Calculated properties

We ran PBEsol on BiCa2CsO5 (space group #71) (remark: without LO-TO splitting) and found that its top zone-centre optical mode is 611 cm⁻¹.

We ran GW (G0W0 from PBEsol) on PbZrCaSrO6 (space group #146) (+1.6% uniaxial deformation along [1-100]) and found that its computed band gap Eg is 3.57 eV.

We ran r²SCAN with HSE06 band edges on a tungsten-for-tantalum substitution in Pd3Ta2Se8 (space group #55) and found that its zero-phonon transition energy for hole capture by the q = 0 defect is 0.99 eV, its lattice reorganization energy λ (h⁺ capture, initial q = 0) is 0.04 eV, its emission peak energy for radiative hole capture in charge state 0 is 0.94 eV and its full width at half maximum of the emission band at room temperature for hole capture at charge 0 is 0.11 eV.

When ZrCu2Zn (space group F-43m) is calculated with r2SCAN, the Bader volume averaged over Zr sites is 13.8 Å³, the Bader volume averaged over Cu sites is 14.8 Å³ and the Bader volume averaged over Zn sites is 15.0 Å³.

We ran HSE06 on CoSrO2 (space group #122) and found that its mean altermagnetic spin-splitting energy calculated with the HSE06 hybrid functional is 0.013 eV.

When Ga3Au6NbTa2 (space group #65) is calculated with r2SCAN, the average distance d_avg from Ta to the 12 nearest atoms is 2.906 Å.

When a ZnSiAs2(100)/GaAs(100) heterostructure, fit 2 is calculated with r²SCAN+rVV10 with dielectric-dependent hybrid r²SCAN band edges (remark: not checked against measurements), the valence band offset ΔEv (positive if lower in GaAs) is -0.13 eV and the conduction band offset ΔEc (positive if lower in GaAs) is 0.30 eV.

We ran r²SCAN+rVV10 on AgCs2HCl6 (space group #136) and found that its electric field gradient (EFG) Vzz at cesium nuclei is 0.70 ×10²¹ V/m², its (Vxx − Vyy)/Vzz at the Cs site is 0.13, its Cs NQCC (absolute value) is 0.058 MHz, its highest NQR transition frequency for Cs is 0.012 MHz, its electric field gradient (EFG) Vzz at silver nuclei is -3.23 ×10²¹ V/m² and its (Vxx − Vyy)/Vzz at the Ag site is 0.50.